Simulation summary

Task: estimate the r²SCAN result for Pd3 Sb4 Sr2 Zr1 in P-4m2, #115.
Answer: Im ε_inter at ħω = 0.5 eV 25, Im ε_inter at ħω = 0.75 eV 13, Im ε_inter at ħω = 1 eV 11, Im ε_inter at ħω = 1.25 eV 11, Im ε_inter at ħω = 1.5 eV 9.7 and Im ε_inter at ħω = 2 eV 11